Calculations on Li8CdTl3 in Cm with r2SCAN meta-GGA yield a Cd 4d projected DOS at the Fermi level (states/eV per Cd atom) of 0.007, a Tl 6s projected DOS at the Fermi level (states/eV per Tl atom) of 0.046 and a Tl 6p projected DOS at the Fermi level (states/eV per Tl atom) of 0.82.
With HSEsol, we obtain for dipotassium dimolybdate in No. 2 a static dielectric constant ε_0 of 10.9. As measured, it has a static permittivity of 9.8 (ceramic, 298 K, microwave frequency, 94.1% dense, cold sintered at 120 C).
Calculations on Fe3Ge4 in No. 12 with r2SCAN meta-GGA yield a bulk modulus K of 108 GPa.
Calculations on a (010) slab of perovskite TlCrO3 (O-terminated, with Cr beneath and, on the other side, TlO-terminated, with O beneath) with r²SCAN+U yield a mean surface excess energy per unit area of 1.35 J m⁻² and a mean direction-averaged surface stress (tensile positive) of 1.4 N/m.
With HSE06 + spin-orbit coupling, we obtain for free carriers (electrons) in Ga2Se5 in No. 12 a (PF/τ)_max (300 K) of 6.5 ×10¹⁰ W/(m K² s), a (PF/τ)_max (600 K) of 21 ×10¹⁰ W/(m K² s) and a (PF/τ)_max (900 K) of 35 ×10¹⁰ W/(m K² s).
With r²SCAN+rVV10, we obtain for Si2Se3 in No. 178 an enthalpy of formation of -0.43 eV/atom.
With r²SCAN+rVV10 with HSE06 band edges, we obtain for O on Cl's site in AlICl6 in P21 (site 2a at 0.19 0.81 0.95) a N_unpaired (q = +1) of 0.00, a N_unpaired (q = 0) of 1 and a N_unpaired (q = -1) of 0.00.
Calculations on SrIn6 in No. 125 with r2SCAN meta-GGA (remark: metallic, and in good metals electrons carry most of the heat) yield a ratio of bulk to shear moduli (K/G) of 2.52, a longitudinal wave velocity of 3.03 km/s, a transverse sound velocity of 1.54 km/s, an average sound velocity of 1.73 km/s, a Debye temp. of 169 K and a theoretical minimum κ_L of 0.37 W/(m·K).
Calculations on K2InTlI6 in R3 with DFT (PBEsol) yield an enthalpy of formation of -1.07 eV/atom.
With r2SCAN meta-GGA, we obtain for K2Na2NpO4 in No. 12 a computed minimum direct energy gap of 0.40 eV and a bandgap calculated with spin–orbit coupling (SOC) of 0.20 eV.
With r²SCAN+rVV10 with HSE06 band edges, we obtain for a ZrPtGe (101) [Pnma] contact on GaGeTe (0001) [R-3m] (remark: this method failed a lab check: a barrier's change between two metals on one substrate) an electron injection barrier of 0.32 eV and a hole injection barrier of 0.49 eV.
With r²SCAN+rVV10, we obtain for amorphous As39Te61 (remark: a learned potential made the glass; its conductivities tend to be high) a glass-limit thermal conductivity at 300 K from Cahill's formula of 0.25 W/(m·K), a high-T Cahill-Watson-Pohl minimum thermal conductivity of 0.25 W/(m·K), a longitudinal speed of sound of 2.23 km/s and a transverse sound velocity v_t of 1.21 km/s.